When CoPd (space group No. 166) is calculated with PET-OMat-S (machine-learned potential), the unit cell volume (hexagonal axes, Z = 3) is 80.17 Å³.

When Cs2Li2GeS4 (space group No. 2) is calculated with r²SCAN+rVV10, the cell volume V (18 atoms) is 477.5 Å³.

When SrYAg2 (space group No. 38) is calculated with r2SCAN, the cell volume (8 atoms) is 219.8 Å³.

We ran LDA on Sr3MgFe2O6 (space group No. 123) and found that its conventional cell volume (12 atoms) is 150.0 Å³.

We ran PET-OMat-S (machine-learned potential) on Mg2Cd2TeSe3 (space group No. 5) and found that its conventional cell volume is 479.7 Å³, its number of formula units Z is 2 and its volume per atom is 29.98 Å³.

We ran PET-OMat-S+D3(BJ) (machine-learned potential) on chalcopyrite copper indium diselenide and found that its cell volume V (Z = 4) is 389.4 Å³.

We ran r2SCAN on MoGeSi (space group No. 107) and found that its cell volume is 85.20 Å³ and its number of atoms in the cell is 6.

When RuAs12O20 (space group No. 197) is calculated with r2SCAN, the unit cell volume is 840.8 Å³, the number of formula units Z is 2 and the volume per atom is 12.74 Å³.

When In2AsSb (space group Cm) is calculated with PET-OMat-S (machine-learned potential), the volume of the conventional unit cell is 211.2 Å³ and the number of atoms in the cell is 8.

When SrMg3SnN4 (space group No. 8) is calculated with PET-OMat-S (machine-learned potential), the volume of the conventional unit cell (18 atoms) is 261.5 Å³.

When WFe2Al (space group No. 225) is calculated with MACE-MPA-0 (machine-learned potential) (remark: not the ground state), the cell volume V (16 atoms) is 198.7 Å³.

We ran r2SCAN on half-Heusler ErNiSb (space group No. 216) and found that its volume of the unit cell is 246.2 Å³ and its number of atoms in the cell is 12.

When SrMgC4 (space group No. 65) is calculated with SCAN, the unit cell volume (12 atoms) is 203.0 Å³ and the volume per atom is 16.92 Å³.

When Ir2PtNi (space group No. 123) is calculated with MACE-MPA-0 (machine-learned potential), the cell volume is 55.81 Å³, the number of atoms in the cell is 4 and the volume per atom is 13.95 Å³.

We ran r2SCAN on InGaWO6 (space group P-31c) and found that its conventional cell volume (18 atoms) is 204.7 Å³.

When Pd6Ag2B (space group Fm-3m) is calculated with mBEEF, the conventional cell volume (Z = 4) is 527.0 Å³ and the volume per atom is 14.64 Å³.

We ran r2SCAN on barium cuprate (space group No. 63) and found that its volume of the conventional unit cell (Z = 4) is 263.5 Å³.

We ran r2SCAN on Hf2Ti2C3 (space group No. 12) and found that its unit cell volume is 179.8 Å³ and its number of formula units Z is 2.

When CaPbV2O8 (space group No. 5) is calculated with r2SCAN, the volume of the conventional unit cell (24 atoms) is 319.0 Å³.

We ran PBEsol on potassium dichloroargentate (space group No. 166) and found that its unit cell volume (hexagonal axes, 12 atoms) is 442.3 Å³.

We ran PBEsol on Cd3SSeTe (space group No. 44) and found that its cell volume is 347.3 Å³ and its number of formula units Z is 2.

We ran r2SCAN on Lu15In4HfN20 (space group No. 160) and found that its volume of the unit cell (hexagonal axes) is 1565 Å³ and its number of atoms in the cell is 120.

We ran PBEsol on In4BAs5 (space group I-4) and found that its unit cell volume is 487.9 Å³, its number of atoms in the cell is 20 and its volume per atom is 24.39 Å³.

When RuCo2NiSi8 (space group No. 160) is calculated with GFN1-xTB (tight binding), the unit cell volume (hexagonal axes, Z = 3) is 526.9 Å³.

When La3FeAl3Si2 (space group No. 189) is calculated with PBEsol, the volume of the conventional unit cell is 187.0 Å³ and the number of formula units Z is 1.

When C18H18N4NiO6 (space group No. 2) is calculated with r²SCAN+rVV10, the unit cell volume (Z = 1) is 431.9 Å³.

We ran r2SCAN on HfTi2NiSi4 (space group No. 6) and found that its unit-cell volume (Z = 1) is 121.5 Å³.

When TbMn9In2 (space group No. 194) is calculated with PBE, the unit cell volume is 357.1 Å³ and the number of formula units Z is 2.

When Ga2GeTe4 (space group No. 119) is calculated with PET-MAD-S 1.6 (machine-learned potential), the unit cell volume (14 atoms) is 389.4 Å³ and the volume per atom is 27.81 Å³.

When Ho2NiSb4 (space group P-4m2) is calculated with r²SCAN+rVV10, the cell volume is 169.2 Å³ and the number of atoms in the cell is 7.

When rhombohedral molybdenum disulfide is calculated with r²SCAN+D3(BJ), the conventional cell volume (hexagonal axes, Z = 3) is 160.3 Å³ and the volume per atom is 17.81 Å³.

We ran r2SCAN on HfC (space group P63/mmc) and found that its volume of the unit cell (Z = 2) is 59.08 Å³.